Calculated properties

CaCuAu4Zn2 in R-3m | r2SCAN | absorption of a small sphere in water (400 to 700 nm) 24 μm²/μm³ | absorption of a small sphere in water (700 to 1350 nm) 2.7 μm²/μm³
HfZr2Ni4Bi2Sb2 in I-42m, No. 121 | r2SCAN | bulk over shear modulus 1.75 | longitudinal sound speed 4.62 km/s | transverse sound speed 2.63 km/s | mean sound speed 2.93 km/s | Debye temperature 318 K | minimum lattice thermal conductivity 0.73 W/(m K)
TiIrSi in Pnma, No. 62 | r2SCAN | mean phonon frequency (Ti) 205 cm-1 | mean phonon frequency (Ir) 133 cm-1 | mean phonon frequency (Si) 363 cm-1
Sr5Ge2Si in I4/mcm, No. 140 | PBEsol | density of states within about 0.4 eV of the Fermi level 0.514 states/eV per atom